r2SCAN+rVV10 predicts that triclinic C14H6K2O18Tb2 [P-1, no. 2] has an electrons per atom (filled shells, C 2p) of 2.3, a band centre from the valence band top (filled shells, C 2p) of -5.38 eV, an electrons per atom (filled shells, O 2p) of 4.7 and a band centre from the valence band top (filled shells, O 2p) of -3.17 eV. r2SCAN+rVV10 gives trigonal CsNaRhCl6 [P312, no. 149] an electrons per atom (filled shells, Cs 5p) of 6.0, a band centre from the valence band top (filled shells, Cs 5p) of -6.57 eV, an electrons per atom (filled shells, Rh 4d) of 7.3, a band centre from the valence band top (filled shells, Rh 4d) of -2.92 eV, an electrons per atom (filled shells, Cl 3p) of 5.4 and a band centre from the valence band top (filled shells, Cl 3p) of -1.83 eV. DFT-r2SCAN gives monoclinic Ca8IrIn2 [C2/m, no. 12] an electrons per atom (filled shells, Ir 5d) of 8.8, a band centre from the Fermi level (filled shells, Ir 5d) of -1.90 eV, an electrons per atom (filled shells, In 5s) of 1.7, a band centre from the Fermi level (filled shells, In 5s) of -5.20 eV, an electrons per atom (filled shells, In 5p) of 3.8 and a band centre from the Fermi level (filled shells, In 5p) of -1.12 eV. DFT-r2SCAN gives tetragonal BeIn2S4 [I-42m, no. 121] an electrons per atom (filled shells, In 5s) of 0.9, a band centre from the valence band top (filled shells, In 5s) of -5.61 eV, an electrons per atom (filled shells, In 5p) of 1.5, an electrons per atom (filled shells, S 3p) of 4.6 and a band centre from the valence band top (filled shells, S 3p) of -1.95 eV. DFT-r2SCAN predicts that Pt15Zn4Sn [P4/mmm] has an electrons per atom (filled shells, Pt 5d) of 9.0, a band centre from the Fermi level (filled shells, Pt 5d) of -3.33 eV, an electrons per atom (filled shells, Zn 3d) of 10, a band centre from the Fermi level (filled shells, Zn 3d) of -7.08 eV, an electrons per atom (filled shells, Sn 5s) of 1.5 and a band centre from the Fermi level (filled shells, Sn 5s) of -7.87 eV. DFT-r2SCAN gives ullmannite-type NiSbSe an electrons per atom (filled shells, Se 4p) of 4.5 and a band centre from the Fermi level (filled shells, Se 4p) of -4.15 eV. DFT-r2SCAN gives hexagonal Mo4ZnGaC2 [P-6m2, no. 187] an electrons per atom (filled shells, Ga 4p) of 2.1, a band centre from the Fermi level (filled shells, Ga 4p) of -3.72 eV, an electrons per atom (filled shells, C 2p) of 3.1 and a band centre from the Fermi level (filled shells, C 2p) of -5.74 eV. DFT-r2SCAN gives trigonal Ba3YNb2O9 [P-3m1, no. 164] an electrons per atom (filled shells, Ba 5p) of 5.9, a band centre from the Fermi level (filled shells, Ba 5p) of -14.10 eV, an electrons per atom (filled shells, Y 4d) of 1.3, a band centre from the Fermi level (filled shells, Y 4d) of -5.60 eV, an electrons per atom (filled shells, Nb 4d) of 2.7 and a band centre from the Fermi level (filled shells, Nb 4d) of -6.14 eV.